Simulation summary

- Dy3CuGeS7(10-10) slab (P63), terminated by half a plane of Cu, with 2 S beneath: r2SCAN Δz of surface Cu (positive away from the slab center) -0.70 Å
- intermetallic La5Ni2Al3(110) slab (Cmcm), La-terminated, with La2Al beneath: r2SCAN Δz of surface La (positive away from the slab center) -0.04 Å
- intermetallic YPd(010) slab (Cmcm), Y-terminated, with Pd beneath: r2SCAN Δz of surface Y (positive away from the slab center) -0.09 Å
- strontium niobium nitride (Sr2NbN3) (C2/c), (001) slab, N-terminated, with Sr beneath: r2SCAN Δz of surface N (positive away from the slab center) -0.14 Å
- intermetallic LaMg2(0001) slab (P63/mmc), terminated by half a plane of Mg, with La beneath: r2SCAN Δz of surface Mg (positive away from the slab center) -0.22 Å
- intermetallic Fe3Co4Ga(101) slab (P4/mmm), terminated by half a plane of Fe, with 2 Co beneath: r2SCAN Δz of surface Fe (positive away from the slab center) -0.19 Å
- Y2ScIrGa3Ge2(010) slab (Amm2), Y-terminated, with Ge beneath: r2SCAN Δz of surface Y (positive away from the slab center) -0.10 Å
- ZrAuZnSn (Pmmm), (010) surface, ending in half a plane of AuSn over ZrZn: r2SCAN Δz of surface Au (positive away from the slab center) -0.41 Å, Δz of surface Sn (positive away from the slab center) 0.01 Å
- Hf3TaN (Pm-3m), (110) surface, ending in half a plane of Hf over HfTaN: r2SCAN Δz of surface Hf (positive away from the slab center) -0.42 Å
- erbium platinum silicide (ErPt2Si2) (P4/nmm), (100) slab, ErPt2Si2-terminated, with ErPt2Si2 beneath: r2SCAN Δz of surface Er (positive away from the slab center) -0.19 Å
- Bi2AlSe2BrCl4(010) slab (P-1), Cl-terminated, with half a plane of Br and Bi beneath: r2SCAN+rVV10 Δz of surface Cl (positive away from the slab center) 0.11 Å
- barium lanthanum ruthenium oxide (Ba3LaRu2O9) (P63/mmc), (10-10) slab, terminated by half a plane of Ba2La2, with O beneath: r2SCAN Δz of surface La (positive away from the slab center) -0.10 Å, Δz of surface Ba (positive away from the slab center) -0.35 Å